Calculated properties

| Compound | Symmetry | System | Theory | Result |
|---|---|---|---|---|
| LiBa4Y2Cu5O14 | Fmm2 | - | r2SCAN | NN Cu–O separation 1.82 Å; NN Li–O separation 2.00 Å; NN Y–O separation 2.35 Å; NN Ba–O separation 2.72 Å |
| Ba3Si2B6O16 | P-1 | oxygen 1s core state | HSE06 | EB measured from E_VBM 527.97 eV |